First-principles data

compound; symmetry; case; method; remark; result; experiment
LaPtAg2; Cmcm; -; GGA-PBE; -; volume 22 Å³/atom; -
Rb₂AgHgF₆; I4/mmm, #139; -; r2SCAN meta-GGA; -; net moment 0.1 μB/atom; -
Li2SrCa2; I4/mmm; -; r2SCAN meta-GGA; -; "density 1.61 g/cm³; energy above competing phases 101 meV/atom; cohesive energy 1.74 eV/atom; states at Fermi level 0.60 per eV per atom"; -
SrIn4; C2/m; -; r2SCAN meta-GGA; -; "highest vibration at Γ, without the longitudinal shift 175 cm⁻¹; lowest optical vibration 19 cm⁻¹; frequency of Sr in step with its own copies 64 cm⁻¹"; -
ordered PbTe₀.₇₅Se₀.₂₅; Pm3̄m, #221; -; GGA-PBEsol; -; volume 32 Å³/atom; -
Rb3Mo2Br9; P63/mmc; -; r²SCAN+rVV10; -; energy of formation -1.3 eV/atom; -
rutile GeO₂; -; +4.5% (100) biaxial strain, out-of-plane dimension fixed; PET-OMAD-S (machine-learned potential); -; "energy relative to the unstrained cell 61.12 meV/atom; mean in-plane stress, positive in tension 20.85 GPa"; -
Mn₂Ge₃O₈; R3̄m, #166; -; HSE06 hybrid DFT; -; "largest atomic moment 4.20 μB; magnetisation 0.00 T; lead of parallel spins over the best other order -3 meV per magnetic atom"; -
TaAs; I41md; -; r2SCAN meta-GGA; -; "density 12.25 g/cm³; energy above competing phases -54 meV/atom; cohesive energy 6.05 eV/atom; states at Fermi level 0.05 per eV per atom"; -
Y5FeSb3; P63/mcm; -; r2SCAN meta-GGA; -; volume 26 Å³/atom; -
SnNH; P2₁3, #198; start: HSE06; GW (G₀W₀@HSE06); -; calculated band gap 2.7 eV; -
VO; P6₃/mmc, #194; -; r2SCAN meta-GGA; -; calculated least direct gap 1.78 eV; -
ordered GaTe₀.₅Se₀.₅; -; 2D form, parallel-stacked bilayer, Te on top of Ga; rev-vdW-DF2; -; calculated smallest direct gap 0.804 eV; -
α-AlH₃; -; (0001) in-plane biaxial strain of -0.75%; PET-OMat-S (machine-learned potential); -; "energy relative to the unstrained cell 0.156 meV/atom; mean in-plane stress, positive in tension -0.382 GPa"; -
ordered Zn₀.₅Cd₀.₅Te; P4̄m2, #115; -; HSE06+D3(BJ); doubtful: it includes the strain energy of another functional's geometry; energy of mixing from CdTe and ZnTe in the F-43m structure 9.341 meV/atom; -
WC-type NbN; -; [112̄0] axis strained uniaxially by -1%; GGA-PBEsol; doubtful; phonon-limited resistivity at 300 K 30 μΩ cm; unstrained NbN (phase not stated): resistivity = 78 μΩ cm